DFT results

Rb2BaPb2UO9 (P-3c1), temperature: 900, bands: hse06, carriers: electrons, doping: 19 by strained cells' levels (r2SCAN, without spin-orbit coupling) => CBM deformation potential E_def 6.4 eV
La3YN4 (P2/c) by r²SCAN (remark: has imaginary modes; without LO-TO splitting) => highest optical phonon frequency at Γ 508 cm^-1
Pb0.486Ge0.514Te (Fm-3m, No. 225), chemically disordered alloy by r2SCAN+rVV10 (remark: The cell didn't keep the structure that is given, since the atoms of one kind of site moved 0.15 Å together, so its values are those of a distorted form) => ΔE_mix 19.3 meV per atom, enthalpic interaction parameter 0.155 eV per shared site, volumetric mass density 7.09 g cm⁻³, deviation from Vegard's law, (V − V_Vegard)/V_Vegard 4.0 %
Cu2PSe4 (I-42m, No. 121) by MS-B86bl (remark: doubtful: it includes the strain energy of another functional's geometry) => ΔE_f 0.0 eV atom⁻¹
Sm2Ru5Ga9 (I4/mmm), (102) surface by r²SCAN => work function Φ 4.3 eV
UAl2Si (P4/mmm, No. 123) by r²SCAN => shortest Al–Al distance 2.91 Å, U–Si nearest-neighbor distance 2.91 Å
Y4Pd15Sb (P4/mmm, No. 123) by r²SCAN => wavelength of the reflectance dip 630 nm, minimum reflectance of the dip 46 %
ordered MgSe0.2S0.8 (I4/mmm, No. 139) by r²SCAN => avg. on-site spring constant k of Mg 76 N/m, avg. on-site spring constant k of Se 117 N/m, avg. on-site spring constant k of S 100 N/m